DFT results

orthorhombic Ir6VTi5 [Immm, #71] | DFT-r2SCAN | sizes of spin moments (with spin-orbit coupling, V): 1.49 μB
Sr3MgZrO6 [R-3c] | DFT-r2SCAN | bulk modulus: 100 GPa
junction between AlAsSb (87.5% Sb) and AlAsSb (25% Sb), strained to InP (001) | HSE06 + SOC | electron barrier from the first layer into the second: -0.213 eV | hole barrier from the first layer into the second: 0.536 eV | computed first layer's gap: 1.18 eV | computed second layer's gap: 1.50 eV
monoclinic SnPd6Ba2Sb [C2/m, #12] | DFT-r2SCAN | bulk modulus: 68 GPa
a-Zn0.64Sn0.36Ox | r2SCAN+rVV10 (remark: a learned potential made the glass) | mean Born charge (O): -2.08 e | mean Born charge (Sn): 3.99 e | mean Born charge (Zn): 2.17 e
Au3In4 [Cmmm] | PET-OMAD-S (machine-learned potential) (remark: doubtful: it relaxed to a cell whose proportions differ from the given one's by over 8%) | volume: 22.3 Å³/atom
TbCl2F [C2/c], electrons | r2SCAN + SOC | highest power factor over relaxation time (300 K): 15 ×10¹⁰ W/(m K² s) | highest power factor over relaxation time (600 K): 31 ×10¹⁰ W/(m K² s) | highest power factor over relaxation time (900 K): 43 ×10¹⁰ W/(m K² s)
orthorhombic PtTm2 [Pnma, #62], neutral Pt vacancy (V_Pt), Pt-rich growth conditions | DFT-r2SCAN | unrelaxed formation energy: 4.44 eV | change of net moment without 4f moments: 0.0 μB
rhombohedral GaLaO3 [R-3c, #167], N replacing O (N_O), at the defect's most favorable μ limit | r2SCAN with HSE06 band edges | formation energy with Fermi level at valence band top (charge +3): -1.41 eV | formation energy with Fermi level at valence band top (charge 0): 2.76 eV | formation energy with Fermi level at valence band top (charge -1): 4.71 eV
orthorhombic HfMgSe3 [Cmc2_1, #36] | r2SCAN+rVV10 (remark: elastically unstable) | elastic constant (C44): -4.9 GPa | elastic constant (C55): 28.8 GPa | elastic constant (C66): 12.5 GPa
Cu2GeTe3 [Imm2], (101) surface | DFT (LDA) | surface energy: 0.42 J/m2
AcHO2 [P21/m], (100) surface, 13.0 Å film | DFT (LDA) | surface electron affinity: 1.88 eV
tetragonal TaSmNaKO5 [P4/nmm, #129], K vacancy (V_K) | r2SCAN with HSE06 band edges (remark: further charges may be stable) | emission width at 300 K (electron capture at charge 0): 0.84 eV
Na3As [Fm-3m] | DFT-r2SCAN | elastic constant (C11): 34.3 GPa | elastic constant (C12): 24.1 GPa | elastic constant (C44): 31.1 GPa
rhombohedral GaAlLa2O6 [R-3, #148] | DFT-HSE06 | lowest optical phonon at the zone centre (negative if imaginary): 33.86 cm⁻¹
orthorhombic NiMgO3 [Pnma, #62] | r2SCAN+U | elastic constant (C11): 416 GPa | elastic constant (C12): 109 GPa | elastic constant (C13): 146 GPa | elastic constant (C22): 364 GPa | elastic constant (C23): 102 GPa | elastic constant (C33): 346 GPa